First-principles data

Ag1 Na3 Se6 Zr2 in #12 / r²SCAN / VB1–VB2 splitting 0.34 eV
YCoS3 in Pnma / r²SCAN / VB1–VB2 splitting 0.17 eV
InWO4F in C2/m / r²SCAN / VB1–VB2 splitting 0.01 eV
Al2 Br6 I2 Pb1 in #12 / r2SCAN+rVV10 / VB1–VB2 splitting 0.00 eV
disodium rhodizonate (NaC3O3) / r²SCAN / VB1–VB2 splitting 0.30 eV
HfTiIr2Sb2 in Pm / r²SCAN / VB1–VB2 splitting 0.00 eV
C14H10S5 in #2 / r2SCAN+rVV10 / VB1–VB2 splitting 0.00 eV
As1 Cl2 F6 Rb3 in #12 / r²SCAN / VB1–VB2 splitting 0.06 eV
O9 W2 Y2 in #14 / r²SCAN / VB1–VB2 splitting 0.00 eV
RbLiSiH6 in P312 / r²SCAN / VB1–VB2 splitting 0.54 eV
At1 Ba2 P1 in #166 / r2SCAN+rVV10 / VB1–VB2 splitting 0.00 eV
Cd2 Mg1 Se4 Zn1 in #82 / r2SCAN+rVV10 / VB1–VB2 splitting 0.00 eV